Calculated properties

## soda niter (sodium nitrate)
LDA results
volume of the conventional unit cell (hexagonal axes, 30 atoms): 334.4 Å³
volume per atom: 11.15 Å³

## trigonal Cd2 Hg2 S1 Se3 [P3m1, no. 156]
Stillinger-Weber (force field) results
conventional cell volume: 217.0 Å³
number of formula units Z: 1

## orthorhombic N2 O1 Ti2 [Cmc21, no. 36]
PBEsol results
conventional cell volume (Z = 4): 325.4 Å³

## monoclinic Co1 Ni2 [P21/m, no. 11]
r²SCAN results
unit cell volume: 63.42 Å³
number of formula units Z: 2
volume per atom: 10.57 Å³

## InGaSb2 [R3m]
LDA results
unit cell volume (hexagonal axes): 738.6 Å³
number of formula units Z: 6

## B2 CuZn
BEEF-vdW results
cell volume V (2 atoms): 26.80 Å³

## orthorhombic Co1 Si1 Ti1 [Pnma, no. 62]
PBE results
cell volume V (Z = 4): 156.8 Å³

## orthorhombic Bi3 Br2 K1 O4 [Amm2, no. 38]
r²SCAN results
conventional cell volume (Z = 2): 416.6 Å³

## EuRhO3 [Pnma]
r²SCAN results
unit cell volume: 237.2 Å³
number of formula units Z: 4

## monoclinic Hf1 Lu1 N4 Sc3 [Cm, no. 8]
PET-OMat-S (machine-learned potential) results
unit cell volume: 240.7 Å³
number of atoms in the cell: 18

## orthorhombic Nb1 P2 Ta1 [Imm2, no. 44]
PBE results
unit cell volume: 127.7 Å³
number of formula units Z: 2

## rhombohedral Al1 N5 Sc4 [R-3m, no. 166]
MACE-MPA-0 (machine-learned potential) results
unit cell volume (hexagonal axes, 30 atoms): 326.9 Å³